Calculated properties

BiPb3 (Pm-3m, #221) by r2SCAN => magnetic moment 0.00 μB/formula unit